| crystal | symmetry | system | theory | result |
|---|---|---|---|---|
| Gd2GeI2 | P-3m1 | at 600 K | r²SCAN+rVV10 | median speed of heat-carrying phonons along the highest-κ direction 1.4 km s⁻¹; median heat-carrier lifetime in the most thermally conductive direction 11 ps |
| Nb2O5 | P21/m | at 300 K | r²SCAN+rVV10 | median group velocity of heat-carrying phonons along the direction of lowest thermal conductivity 1.5 km s⁻¹; median phonon lifetime (heat-carrying modes, minimum-κ direction) 6.5 ps |
| CoSF | P2/m | at 600 K | r2SCAN meta-GGA | median speed of heat-carrying phonons along the highest-κ direction 2.6 km s⁻¹; median heat-carrier lifetime in the most thermally conductive direction 2.0 ps |
| CdTmCsTe3 | Cmcm | at 300 K | r²SCAN+rVV10 | median speed of heat-carrying phonons along the highest-κ direction 1.1 km s⁻¹; median heat-carrier lifetime in the most thermally conductive direction 12 ps |
| GaSiTe | R-3m | at 300 K | r²SCAN+rVV10 | median group velocity of heat-carrying phonons along the direction of lowest thermal conductivity 0.65 km s⁻¹; median phonon lifetime (heat-carrying modes, minimum-κ direction) 99 ps |
| knebelite (FeMnSiO4) | - | at 300 K | r²SCAN+U | median group velocity of heat-carrying phonons along the direction of lowest thermal conductivity 2.8 km s⁻¹; median phonon lifetime (heat-carrying modes, minimum-κ direction) 7.1 ps |
| MgAs2O6 | P63/mcm | at 300 K | r2SCAN meta-GGA | median group velocity of heat-carrying phonons along the direction of lowest thermal conductivity 5.0 km s⁻¹; median phonon lifetime (heat-carrying modes, minimum-κ direction) 6.2 ps |
| Au2TeS | Cm | at 600 K | r²SCAN+rVV10 | median speed of heat-carrying phonons along the highest-κ direction 1.3 km s⁻¹; median heat-carrier lifetime in the most thermally conductive direction 8.6 ps |
| InAuTe2 | I-42m | at 300 K | r²SCAN+rVV10 | median group velocity of heat-carrying phonons along the direction of lowest thermal conductivity 0.98 km s⁻¹; median phonon lifetime (heat-carrying modes, minimum-κ direction) 55 ps |
| ZrAl8C7 | R-3m | at 600 K | r2SCAN meta-GGA | median speed of heat-carrying phonons along the highest-κ direction 3.1 km s⁻¹; median heat-carrier lifetime in the most thermally conductive direction 2.4 ps |
| BaMg2Si2O7 | C2/c | at 300 K | r2SCAN meta-GGA | median heat-carrier speed 2.9 km s⁻¹ |
| SrSbAsO6 | P312 | at 300 K | r2SCAN meta-GGA | median group velocity of heat-carrying phonons along the direction of lowest thermal conductivity 1.7 km s⁻¹; median phonon lifetime (heat-carrying modes, minimum-κ direction) 14 ps |
| Cu2Mg2Ca3Sb4 | P-3m1 | at 600 K | r²SCAN+rVV10 | median group velocity of heat-carrying phonons along the direction of lowest thermal conductivity 1.8 km s⁻¹; median phonon lifetime (heat-carrying modes, minimum-κ direction) 7.2 ps |
| NdNaSe2 | R-3m | at 300 K | r²SCAN+rVV10 | median speed of heat-carrying phonons along the highest-κ direction 1.5 km s⁻¹; median heat-carrier lifetime in the most thermally conductive direction 11 ps |
| MoVCrO7 | P-1 | at 600 K | r²SCAN+U | median heat-carrier speed 2.4 km s⁻¹ |
| VMn2Se6 | C2/m | at 600 K | r²SCAN+rVV10 | median group velocity of heat-carrying phonons along the direction of lowest thermal conductivity 1.5 km s⁻¹; median phonon lifetime (heat-carrying modes, minimum-κ direction) 14 ps |